First-principles data

formula; symmetry; experiment; method; remark; result
MnLiPo2; #58; -; r2SCAN; -; "density 7.54 g/cm³; energy above competing phases 25 meV/atom; cohesive energy 2.80 eV/atom; states at Fermi level 0.22 per eV per atom"
Cd5Au; #189; -; r2SCAN; -; "density 10.44 g/cm³; mean distance to the nearest neighbour 2.987 Å; lattice constant a 5.383 Å; lattice constant c 4.812 Å; mean distance from the Cd site to its 12 nearest neighbours 3.058 Å"
Pb3Mn3(TeO6)(PO4)2; P321; Pb3Mn3(TeO6)(PO4)2 (trigonal): density = 6.029 g/cm³ (calculated from X-ray cell); r2SCAN; -; "density 5.95 g/cm³; energy above competing phases 55 meV/atom; cohesive energy 4.81 eV/atom"
nickel monoaluminide; #38; NiAl (Pm-3m): density = 5.86 g/cm³; r2SCAN; -; "density 5.221 g/cm³; mean distance to the nearest neighbour 2.365 Å; lattice constant a 2.707 Å; lattice constant b 10.18 Å; lattice constant c 5.936 Å; mean distance from the Ni site to its first shell of neighbours 2.580 Å"
YScO3; R-3; YScO3 (perovskite, Pnma): density = 4.931 g/cm³ (from unit-cell volume); r2SCAN; -; "density 4.63 g/cm³; energy above competing phases 61 meV/atom; cohesive energy 7.14 eV/atom"
amorphous Ni60Hf31Ta9 alloy; -; -; r2SCAN; a learned potential made the glass; "density 12.277 g/cm³; formation energy -0.332 eV/atom"
amorphous Al54K25Si16Sr5 oxide; -; -; r2SCAN+rVV10; a learned potential made the glass; density 2.59 g/cm³
PbSc2S4; Pnma; PbSc2S4 (orthorhombic): density = 4.711 g/cm³ (X-ray density); r2SCAN; -; "density 4.65 g/cm³; energy above competing phases -5 meV/atom; cohesive energy 5.01 eV/atom"